formula & symmetry & method & result \\
\hline
2H-PbI$_{2}$ & - & HSEsol & unit-cell volume 128.1 Å³; number of atoms in the cell 3 \\
γ′-Cu$_{3}$Al & - & revTPSS & unit-cell volume (8 atoms) 95.28 Å³; volume per atom 11.91 Å³ \\
CoNi2Si & Fm-3m & DFT-PBEsol & unit-cell volume 167.9 Å³; number of atoms in the cell 16; volume per atom 10.49 Å³ \\
MgO & F-43m & rSCAN & unit-cell volume 94.85 Å³; number of formula units Z 4 \\
Ba3HfZrSnO9 & P3m1 & DFT-PBEsol & unit-cell volume (15 atoms) 214.6 Å³ \\
MoCu3 & P-1 & DFT-r2SCAN & unit-cell volume 606.7 Å³; number of formula units Z 12 \\
Ba$_{3}$Zn$_{2}$As$_{4}$ & C2/m & DFT-HSE06 & unit-cell volume (Z = 2) 507.6 Å³ \\
MgZn$_{2}$Ga$_{3}$ & Cmmm & DFT-r2SCAN & unit-cell volume 199.0 Å³; number of formula units Z 2 \\
YGa$_{2}$AlN$_{4}$ & Pm & DFT-PBE & unit-cell volume 207.9 Å³; number of atoms in the cell 16 \\
WP4 & C2/c & TM & unit-cell volume 318.7 Å³; number of atoms in the cell 20 \\
half-Heusler HfIrAs & - & PET-OMAD-S (machine-learned potential) & unit-cell volume (Z = 4) 224.5 Å³; volume per atom 18.71 Å³ \\
zinc-blende ZnTe & - & PET-OMat-S (machine-learned potential) & unit-cell volume (8 atoms) 236.3 Å³ \\
V$_{5}$Si & R$\bar{3}$m & TM & unit-cell volume (hexagonal axes) 240.3 Å³; number of atoms in the cell 18 \\
Ge$_{7}$Sn & R3 & GFN1-xTB (tight binding) & unit-cell volume (hexagonal axes) 545.4 Å³; number of atoms in the cell 24 \\
In4Ga3AlP8 & P-4m2 & DFT-r2SCAN & unit-cell volume 366.6 Å³; number of formula units Z 1 \\
Ti$_{3}$V$_{3}$C$_{4}$ & P3m1 & DFT-PBEsol & unit-cell volume 110.9 Å³; number of formula units Z 1; volume per atom 11.09 Å³ \\
SrB$_{4}$O$_{7}$ & Pmn2$_{1}$ & PBE+D3 & unit-cell volume 202.8 Å³; number of formula units Z 2 \\
FeGa$_{2}$S$_{4}$ & C2/m & r²SCAN+rVV10 & unit-cell volume 260.9 Å³; number of formula units Z 2 \\
Hf$_{2}$ZrC$_{2}$N & P$\bar{3}$m1 & PW91 & unit-cell volume 75.15 Å³; number of formula units Z 1 \\
Mg4Se3Te & P3m1 & SevenNet-0+D3(BJ) (machine-learned potential) & unit-cell volume 220.1 Å³; number of formula units Z 1 \\
AuAlSe$_{2}$ & P3m1 & DFT-PBE & unit-cell volume (Z = 1) 108.1 Å³ \\
LaGaO$_{3}$ & Pm$\bar{3}$m & DFT-HSE06 & unit-cell volume 58.05 Å³; number of formula units Z 1 \\
CdHgZn2Se4 & P3m1 & DFT-PBE & unit-cell volume 214.9 Å³; number of atoms in the cell 8 \\
Cu$_{2}$HgCl$_{3}$I & P1 & DFT-r2SCAN & unit-cell volume 186.3 Å³; number of atoms in the cell 7; volume per atom 26.61 Å³ \\
VO & R$\bar{3}$m & DFT-PBE & unit-cell volume (hexagonal axes, Z = 3) 57.91 Å³ \\
ScSiSe3 & P-31m & SCAN+rVV10 & unit-cell volume (Z = 2) 245.4 Å³; volume per atom 24.54 Å³ \\
Al2ZrO5 & Cmcm & r²SCAN+D3(BJ) & unit-cell volume (Z = 4) 353.7 Å³ \\
W$_{3}$GaC & Pm$\bar{3}$m & SevenNet-l3i5 (machine-learned potential) & unit-cell volume 72.25 Å³; number of formula units Z 1; volume per atom 14.45 Å³ \\
InTe & C2/m & PBE+D3(BJ) & unit-cell volume 244.1 Å³; number of atoms in the cell 8 \\
CoNiGe$_{2}$Si$_{2}$ & R$\bar{3}$m & PET-OMat-S (machine-learned potential) & unit-cell volume (hexagonal axes, Z = 3) 254.0 Å³ \\
CsTl$_{4}$Cl$_{5}$ & Cmmm & DFT-PBE & unit-cell volume (Z = 2) 685.6 Å³ \\
CaPd2Ga & P63/mmc & DFT-r2SCAN & unit-cell volume (8 atoms) 154.4 Å³; volume per atom 19.30 Å³ \\